crystal & symmetry & case & theory & result \\
\hline
PtCo$_8$Nb$_3$ & P3m1, #156 & at p = 9 GPa & r2SCAN & net spin moment 1.05 Bohr magnetons per atom \\
C14H14BrFO & P1 & - & r2SCAN+rVV10 & formation energy from the elements -0.16 eV/atom \\
In$_2$BaSe$_4$ & Fddd, #70 & - & r2SCAN+rVV10 & formation energy from the elements -1.25 eV/atom \\
In$_6$Pd$_4$Ca & I$\bar{4}$2m, #121 & - & r2SCAN & n(Pd 4d) per atom summed over filled states 9.3; DOS-weighted average of E − E$_F$ over occupied Pd 4d states -3.25 eV; n(In 5s) per atom summed over filled states 1.2; DOS-weighted average of E − E$_F$ over occupied In 5s states -5.34 eV; n(In 5p) per atom summed over filled states 2.0; DOS-weighted average of E − E$_F$ over occupied In 5p states -2.75 eV \\
Sc$_6$AuSe$_3$S$_2$ & C2/m, #12 & - & r2SCAN & T$_{lum}$ (film thickness 10 nm) 48 %; hyperbolic bandwidth 0.00 eV; mean interband ε″ (800–2500 nm) 33 \\
Cr$_2$ScRbO$_8$ & C2/m, #12 & free holes & HSE06+SOC & maximum PF/τ at room temperature 9.1 ×10¹⁰ W/(m K² s); maximum PF/τ at 600 K 16 ×10¹⁰ W/(m K² s); maximum PF/τ at 900 K 19 ×10¹⁰ W/(m K² s) \\
TlNaK$_2$F$_6$ & Fm$\bar{3}$m, #225 & - & r2SCAN+SOC & spin splitting of the valence band 0.00 meV; valence-band linear Rashba/Dresselhaus spin-splitting coefficient 0.00 eV Å; SOC-induced conduction-band spin splitting 0.00 meV; coefficient α of the linear-in-k spin splitting in the conduction band 0.00 eV Å \\
Co$_9$Hf$_2$La & R$\bar{3}$m, #166 & - & r2SCAN & lanthanum electric field gradient (V$_{zz}$) 4.41 ×10²¹ V/m²; η$_Q$(La) 0.00; magnitude of e²qQ/h at the La site 22.0 MHz; highest NQR transition frequency for La 4.71 MHz; hafnium electric field gradient (V$_{zz}$) 7.51 ×10²¹ V/m²; η$_Q$(Hf) 0.00 \\